| Crystal | Symmetry | Theory | Remark | Result |
|---|---|---|---|---|
| ordered HfTa₀.₅Nb₀.₅N₂ | P3m1 | r²SCAN | - | unit-cell volume 88.70 Å³; number of atoms in the cell 8 |
| Zr5Pt3 | P63/mcm | r²SCAN | - | unit-cell volume 318.6 Å³; number of atoms in the cell 16; volume per atom 19.91 Å³ |
| indium scandium aluminum oxide InScAl₂O₆ | I4̄2m | PBEsol | - | unit-cell volume 192.2 Å³; number of atoms in the cell 20 |
| MnPt4Zn | P4/mmm | SOGGA11 | not the ground state | unit-cell volume (6 atoms) 89.30 Å³; volume per atom 14.88 Å³ |
| Ba₂TlO₃Br | P4/nmm | MACE-MPA-0+D3(BJ) (machine-learned potential) | - | unit-cell volume (14 atoms) 301.5 Å³ |
| B₄PAsSb₂ | Pmm2 | LDA | - | unit-cell volume (8 atoms) 118.0 Å³; volume per atom 14.75 Å³ |
| Ni3Cd2Sn | Fmm2 | r²SCAN | - | unit-cell volume (Z = 12) 1176 Å³ |
| CsNaPt intermetallic | Pnma | PBE | - | unit-cell volume 383.0 Å³; number of atoms in the cell 12 |
| 2H-tungsten telluride | P6₃/mmc | rev-vdW-DF2 | - | unit-cell volume 154.1 Å³; number of atoms in the cell 6; volume per atom 25.68 Å³ |
| LiBO2 | I-42d | HSE06 | - | unit-cell volume 113.6 Å³; number of atoms in the cell 16 |
| Mo(OH)₃ | P1 | r2SCAN+rVV10 | - | unit-cell volume 111.2 Å³; number of atoms in the cell 14 |
| BiAsS3 | Pnma | r2SCAN+rVV10 | - | unit-cell volume 472.0 Å³; number of atoms in the cell 20; volume per atom 23.60 Å³ |
| ordered SrZr₀.₅Ti₀.₅O₃ | I4/m | PBE | - | unit-cell volume (20 atoms) 266.4 Å³; volume per atom 13.32 Å³ |
| scandium lutetium aluminum oxide ScLuAl₂O₆ | P3̄m1 | MACE-MPA-0 (machine-learned potential) | - | unit-cell volume 109.7 Å³; number of formula units Z 1 |
| AuAgCu₂ intermetallic | I4/mmm | rev-vdW-DF2 | - | unit-cell volume (8 atoms) 116.7 Å³; volume per atom 14.59 Å³ |
| Ru2Ir3 | C2/c | r²SCAN | - | unit-cell volume 278.4 Å³; number of atoms in the cell 20 |
| rock-salt gallium(III) nitride | Fm3̄m | GFN1-xTB (tight binding) | - | unit-cell volume (8 atoms) 88.04 Å³; volume per atom 11.00 Å³ |
| Zr₂Si₂SO₇ | Cm | SevenNet-l3i5 (machine-learned potential) | - | unit-cell volume (Z = 2) 310.7 Å³ |
| YVO₄ (yttrium orthovanadate) | Cmcm | r²SCAN | - | unit-cell volume (24 atoms) 357.8 Å³ |
| CaAsP₂ | P1̄ | r²SCAN | - | unit-cell volume 170.3 Å³; number of formula units Z 2 |
| rock-salt strontium telluride | Fm3̄m | PBEsol | - | unit-cell volume (8 atoms) 288.4 Å³ |
| RbNa2CuO2 | I4/mmm | PBEsol | - | unit-cell volume (12 atoms) 202.1 Å³ |
| AlCl3 | P321 | r²SCAN | - | unit-cell volume 252.9 Å³; number of atoms in the cell 12; volume per atom 21.08 Å³ |
| rock-salt BaS | Fm-3m | AM05 | - | unit-cell volume (8 atoms) 259.6 Å³ |
| lead zirconium hafnium oxide Pb₃ZrHf₂O₉ | Cmm2 | PBE | - | unit-cell volume (30 atoms) 442.2 Å³; volume per atom 14.74 Å³ |
| Fe2Pd7 | P-31m | EAM (force field) | - | unit-cell volume 126.8 Å³; number of formula units Z 1 |
| copper zinc germanide Cu₂ZnGe₂ | P3̄m1 | r²SCAN | - | unit-cell volume (5 atoms) 76.75 Å³; volume per atom 15.35 Å³ |
| magnesium cadmium oxide Mg₂CdO₃ | P2/m | HSE06 | - | unit-cell volume (Z = 2) 129.1 Å³; volume per atom 10.76 Å³ |
| Zn5SSe4 | I-4m2 | PET-OMAD-S (machine-learned potential) | - | unit-cell volume 434.1 Å³; number of atoms in the cell 20; volume per atom 21.71 Å³ |
| CuO | P42/mmc | HSE06 | - | unit-cell volume 43.50 Å³; number of atoms in the cell 4 |
| mercury zinc sulfide HgZn₂S₃ | P3m1 | PBEsol | - | unit-cell volume 127.0 Å³; number of atoms in the cell 6; volume per atom 21.17 Å³ |
| YSc2S3 | P-3m1 | r2SCAN+SOC | - | unit-cell volume (Z = 1) 112.8 Å³; volume per atom 18.80 Å³ |